Simulation summary

| compound | symmetry | functional | remark | result |
|---|---|---|---|---|
| NbWSe4 | Cmmm | PET-OMAD-S (machine-learned potential) | - | conventional cell volume 260.0 Å³; number of atoms in the cell 12 |
| Pd2HgZn | I4/mmm | DFT-r2SCAN | - | conventional cell volume 126.5 Å³; number of formula units Z 2 |
| Ti4C2AsSe | P-6m2 | PET-MAD-S 1.6 (machine-learned potential) | - | conventional cell volume 107.0 Å³; number of atoms in the cell 8; volume per atom 13.37 Å³ |
| B2 AgY | - | rSCAN | - | conventional cell volume 47.67 Å³; number of formula units Z 1 |
| tantalum nickel silicide TaNiSi | F-43m | DFT-PBEsol | - | conventional cell volume 176.6 Å³; number of formula units Z 4; volume per atom 14.72 Å³ |
| intermetallic ScTaGa | P4/nmm | DFT-r2SCAN | - | conventional cell volume 116.0 Å³; number of atoms in the cell 6 |
| potassium sodium sulfide KNaS | P63/mmc | DFT-r2SCAN | - | conventional cell volume 152.6 Å³; number of atoms in the cell 6; volume per atom 25.43 Å³ |
| Pb6ZnSTe6 | R3m | DFT-r2SCAN | doubtful: the cells may differ in a second way, such as a distortion that only some of them made, so their differences needn't come from the stated change | conventional cell volume (hexagonal axes, Z = 3) 1361 Å³ |
| intermetallic Sm2Ni3Sn | P63/mmc | DFT-PBE | - | conventional cell volume 217.8 Å³; number of formula units Z 2 |
| B19′ TiPd | - | DFT-PBEsol | - | conventional cell volume (4 atoms) 60.40 Å³ |
| ordered Rb0.5K0.5FeS2 | C2 | DFT-r2SCAN | - | conventional cell volume (16 atoms) 417.9 Å³ |
| FeCrTeO6 | Cmmm | DFT-r2SCAN | - | conventional cell volume 379.8 Å³; number of formula units Z 4 |